Computed values

| formula | symmetry | theory | result |
|---|---|---|---|
| Mg2TaNb2O8 | P-1 | DFT-r2SCAN | tantalum electric field gradient (Vzz) -16.8 ×10²¹ V/m²; EFG asymmetry parameter η at the Ta site 0.12; Ta NQCC (absolute value) 1288 MHz; maximum tantalum nuclear quadrupole resonance (NQR) frequency 276 MHz |
| tetragonal Ba1 Cu4 Ga4 | I4/m, No. 87 | DFT-r2SCAN | barium electric field gradient (Vzz) 11.1 ×10²¹ V/m²; EFG asymmetry parameter η at the Ba site 0.00; Ba NQCC (absolute value) 63.6 MHz; maximum barium nuclear quadrupole resonance (NQR) frequency 31.8 MHz; copper electric field gradient (Vzz) 4.10 ×10²¹ V/m²; EFG asymmetry parameter η at the Cu site 0.05 |
| monoclinic Cu1 Pd1 Te4 | P2/m, No. 10 | r2SCAN+rVV10 | copper electric field gradient (Vzz) -1.33 ×10²¹ V/m²; EFG asymmetry parameter η at the Cu site 0.49; Cu NQCC (absolute value) 7.05 MHz; maximum copper nuclear quadrupole resonance (NQR) frequency 3.67 MHz; palladium electric field gradient (Vzz) 1.43 ×10²¹ V/m²; EFG asymmetry parameter η at the Pd site 0.59 |
| monoclinic Ba1 Fr2 Nb2 O7 | C2/m, No. 12 | DFT-r2SCAN | niobium electric field gradient (Vzz) -11.6 ×10²¹ V/m²; EFG asymmetry parameter η at the Nb site 0.15; Nb NQCC (absolute value) 90.0 MHz; maximum niobium nuclear quadrupole resonance (NQR) frequency 15.0 MHz |
| orthorhombic Ag1 In1 Ni1 | Cmcm, No. 63 | DFT-r2SCAN | indium electric field gradient (Vzz) -6.11 ×10²¹ V/m²; EFG asymmetry parameter η at the In site 0.39; In NQCC (absolute value) 114 MHz; maximum indium nuclear quadrupole resonance (NQR) frequency 18.8 MHz |
| Li2ScAsSe4 | P2/m | DFT-r2SCAN | scandium electric field gradient (Vzz) -0.32 ×10²¹ V/m²; EFG asymmetry parameter η at the Sc site 0.72; Sc NQCC (absolute value) 1.72 MHz; maximum scandium nuclear quadrupole resonance (NQR) frequency 0.349 MHz; arsenic electric field gradient (Vzz) 1.39 ×10²¹ V/m²; EFG asymmetry parameter η at the As site 0.62 |
| triclinic Cs3 P1 S7 Sn1 | P-1, No. 2 | r2SCAN+rVV10 | tin electric field gradient (Vzz) 14.9 ×10²¹ V/m²; EFG asymmetry parameter η at the Sn site 0.88; phosphorus electric field gradient (Vzz) 3.84 ×10²¹ V/m²; EFG asymmetry parameter η at the P site 0.42 |
| tetragonal Fe3 Pt1 Ti4 | P4/mmm, No. 123 | DFT-r2SCAN | titanium electric field gradient (Vzz) -0.04 ×10²¹ V/m²; Ti NQCC (absolute value) 0.245 MHz |
| hexagonal Ti1 Zn15 | P-6m2, No. 187 | DFT-r2SCAN | titanium electric field gradient (Vzz) 0.40 ×10²¹ V/m²; EFG asymmetry parameter η at the Ti site 0.00; Ti NQCC (absolute value) 2.42 MHz; maximum titanium nuclear quadrupole resonance (NQR) frequency 0.518 MHz |
| orthorhombic ordered CaPtAs0.5P0.5 | Pmc2_1, No. 26 | DFT-r2SCAN | arsenic electric field gradient (Vzz) -13.7 ×10²¹ V/m²; EFG asymmetry parameter η at the As site 0.14; As NQCC (absolute value) 103 MHz; maximum arsenic nuclear quadrupole resonance (NQR) frequency 51.7 MHz; phosphorus electric field gradient (Vzz) -4.58 ×10²¹ V/m²; EFG asymmetry parameter η at the P site 0.95 |
| monoclinic H2 O8 Se2 Zn1 | P2_1/c, No. 14 | DFT-r2SCAN | zinc electric field gradient (Vzz) 2.23 ×10²¹ V/m²; EFG asymmetry parameter η at the Zn site 0.39; Zn NQCC (absolute value) 6.57 MHz; maximum zinc nuclear quadrupole resonance (NQR) frequency 1.92 MHz; hydrogen electric field gradient (Vzz) 2.81 ×10²¹ V/m²; EFG asymmetry parameter η at the H site 0.20 |
| hexagonal pentamolybdenum trisilicide | P6_3/mcm, No. 193 | DFT-r2SCAN | silicon electric field gradient (Vzz) 3.65 ×10²¹ V/m²; EFG asymmetry parameter η at the Si site 0.57 |
| orthorhombic Ag3 Cl6 Li1 | Cmmm, No. 65 | DFT-r2SCAN | lithium electric field gradient (Vzz) 0.14 ×10²¹ V/m²; EFG asymmetry parameter η at the Li site 0.06; Li NQCC (absolute value) 0.138 MHz; maximum lithium nuclear quadrupole resonance (NQR) frequency 0.069 MHz |
| cubic double perovskite Ba2CaOsO6 | - | DFT-r2SCAN | barium electric field gradient (Vzz) 0.00 ×10²¹ V/m²; calcium electric field gradient (Vzz) 0.00 ×10²¹ V/m²; osmium electric field gradient (Vzz) 0.00 ×10²¹ V/m²; oxygen electric field gradient (Vzz) 3.60 ×10²¹ V/m²; EFG asymmetry parameter η at the O site 0.00; O NQCC (absolute value) 2.23 MHz |
| orthorhombic Ge6 Mo1 V2 | C222, No. 21 | DFT-r2SCAN | vanadium electric field gradient (Vzz) 0.89 ×10²¹ V/m²; EFG asymmetry parameter η at the V site 0.36; V NQCC (absolute value) 1.12 MHz; maximum vanadium nuclear quadrupole resonance (NQR) frequency 0.236 MHz; molybdenum electric field gradient (Vzz) -1.33 ×10²¹ V/m²; EFG asymmetry parameter η at the Mo site 0.67 |
| monoclinic Al1 Ga2 La8 | C2/m, No. 12 | DFT-r2SCAN | gallium electric field gradient (Vzz) 7.12 ×10²¹ V/m²; EFG asymmetry parameter η at the Ga site 0.08; Ga NQCC (absolute value) 29.4 MHz; maximum gallium nuclear quadrupole resonance (NQR) frequency 14.7 MHz; aluminum electric field gradient (Vzz) 1.69 ×10²¹ V/m²; EFG asymmetry parameter η at the Al site 0.15 |
| YMgAu | P-62m | DFT-r2SCAN | yttrium electric field gradient (Vzz) 2.85 ×10²¹ V/m²; EFG asymmetry parameter η at the Y site 0.58; magnesium electric field gradient (Vzz) -0.27 ×10²¹ V/m²; EFG asymmetry parameter η at the Mg site 0.77; Mg NQCC (absolute value) 1.32 MHz; maximum magnesium nuclear quadrupole resonance (NQR) frequency 0.361 MHz |
| orthorhombic Nb1 Ni2 Se1 Te1 | Pnma, No. 62 | r2SCAN+rVV10 | selenium electric field gradient (Vzz) 13.5 ×10²¹ V/m²; EFG asymmetry parameter η at the Se site 0.02 |
| Cs2CeAsS3Cl2 | Pnma | r2SCAN+rVV10 | arsenic electric field gradient (Vzz) -18.7 ×10²¹ V/m²; EFG asymmetry parameter η at the As site 0.01; As NQCC (absolute value) 141 MHz; maximum arsenic nuclear quadrupole resonance (NQR) frequency 70.3 MHz |
| orthorhombic Ba2 Sb2 Zn1 | Ibam, No. 72 | r2SCAN+rVV10 | barium electric field gradient (Vzz) 3.39 ×10²¹ V/m²; EFG asymmetry parameter η at the Ba site 0.95; Ba NQCC (absolute value) 19.3 MHz; maximum barium nuclear quadrupole resonance (NQR) frequency 11.0 MHz; zinc electric field gradient (Vzz) 0.55 ×10²¹ V/m²; EFG asymmetry parameter η at the Zn site 0.23 |
| TlSr2ScO5 | Ima2 | DFT-r2SCAN | thallium electric field gradient (Vzz) -31.8 ×10²¹ V/m²; EFG asymmetry parameter η at the Tl site 0.21; strontium electric field gradient (Vzz) -3.84 ×10²¹ V/m²; EFG asymmetry parameter η at the Sr site 0.97; Sr NQCC (absolute value) 28.3 MHz; maximum strontium nuclear quadrupole resonance (NQR) frequency 4.34 MHz |
| hexagonal Mg14 Sb1 Zn1 | P-6m2, No. 187 | DFT-r2SCAN | antimony electric field gradient (Vzz) 8.62 ×10²¹ V/m²; EFG asymmetry parameter η at the Sb site 0.00; Sb NQCC (absolute value) 113 MHz; maximum antimony nuclear quadrupole resonance (NQR) frequency 34.0 MHz |
| tetragonal Ni1 Pt12 Zn3 | P4/mmm, No. 123 | DFT-r2SCAN | nickel electric field gradient (Vzz) 4.12 ×10²¹ V/m²; EFG asymmetry parameter η at the Ni site 0.00; Ni NQCC (absolute value) 16.1 MHz; maximum nickel nuclear quadrupole resonance (NQR) frequency 8.07 MHz |
| triclinic C10H12Br4Cl2CuN2O | P-1, No. 2 | r2SCAN+rVV10 | copper electric field gradient (Vzz) -12.7 ×10²¹ V/m²; EFG asymmetry parameter η at the Cu site 0.12; Cu NQCC (absolute value) 67.6 MHz; maximum copper nuclear quadrupole resonance (NQR) frequency 33.9 MHz; oxygen electric field gradient (Vzz) -14.2 ×10²¹ V/m²; EFG asymmetry parameter η at the O site 0.82 |